Calculated properties

the HfNb₂TiO₈(100) surface (Cmm2, orthorhombic) (d_slab = 10.1 Å) was studied in DFT (LDA) (remark: doubtful: it includes the strain energy of another functional's geometry), where its γ_surf equals 1.04 J/m2.